Simulation summary

Ba₂SnTiO₆ in No. 225 by rigid-ion Morse (force field) → unit cell volume 536.0 Å³, number of atoms in the cell 40